{"formula": "InAuSb2", "sg": "P-4m2", "xc": "HLE17", "computed bandgap [eV]": 0.00}